At the DFT (r2SCAN) level, Pa2O2Se (P-3m1, No. 164) shows a unit-cell volume (5 atoms) of 89.55 Å³ and a volume per atom of 17.91 Å³.
At the DFT (r2SCAN) level, MgSiCl6 (R-3, No. 148) shows a unit-cell volume (hexagonal axes, Z = 3) of 504.5 Å³.
According to r2SCAN+U, La2CoGeO6 (R-3, No. 148) has a unit-cell volume (hexagonal axes, 30 atoms) of 357.9 Å³.
According to DFT (PBEsol), Fe5Co2Ni (P4_2/mmc, No. 131) has a unit-cell volume of 176.5 Å³, a number of atoms in the cell of 16 and a volume per atom of 11.03 Å³.
At the DFT (r2SCAN) level, V6WO12 (R-3, No. 148) shows a unit-cell volume (hexagonal axes, Z = 3) of 573.7 Å³.
According to r2SCAN+rVV10, Ag4AuSbTe4 (Cmc2_1, No. 36) has a unit-cell volume (Z = 4) of 1072 Å³ and a volume per atom of 26.80 Å³.
According to r2SCAN+rVV10, V3MoS8 (Cm, No. 8) has a unit-cell volume (24 atoms) of 421.4 Å³ and a volume per atom of 17.56 Å³.
According to DFT (r2SCAN), HgCr2S4 (mercury thiochromite) (Fd-3m, No. 227) has a unit-cell volume of 1091 Å³ and a number of formula units Z of 8.